First-principles data

At the r²SCAN+rVV10 level, ZnSnBi2 [#122] shows a unit cell volume (16 atoms) of 545.1 Å³.
At the r²SCAN level, BaTe3 [#113] shows a unit cell volume (Z = 2) of 289.7 Å³.
At the PET-OMat-S (machine-learned potential) level, MgNb2Si2 [#127] shows a unit cell volume (Z = 2) of 162.1 Å³.
At the MACE-MPA-0 (machine-learned potential) level, V2Ru3 [#139] shows a unit-cell volume (Z = 2) of 138.5 Å³.
At the SevenNet-l3i5 (machine-learned potential) level, In3PAs2 [P3m1] shows a unit cell volume of 171.5 Å³ and a number of formula units Z of 1.
According to r²SCAN+rVV10, Li8As2Se [Immm] has a cell volume (22 atoms) of 336.4 Å³.
According to HSE, RuCu3Ni2 [#156] (remark: doubtful) has a unit cell volume of 74.05 Å³, a number of atoms in the cell of 6 and a volume per atom of 12.34 Å³.
At the GGA-PBEsol level, Cd3HgS4 [#8] shows a unit cell volume of 397.8 Å³, a number of formula units Z of 2 and a volume per atom of 24.86 Å³.
At the r²SCAN level, Zn2(O2)(SeO4)2 [#14] shows a unit cell volume (28 atoms) of 407.1 Å³ and a volume per atom of 14.54 Å³.
According to PET-OMAD-S (machine-learned potential), Al3As2Sb [P3m1] has a cell volume of 149.2 Å³, a number of formula units Z of 1 and a volume per atom of 24.87 Å³.
At the MACE-MPA-0 (machine-learned potential) level, Ta2O5 [#59] (remark: doubtful) shows a cell volume V of 198.8 Å³ and a number of formula units Z of 2.
According to GFN1-xTB (tight binding), ordered Ge0.25Si0.75 [#12] has a volume of the conventional unit cell (16 atoms) of 360.8 Å³.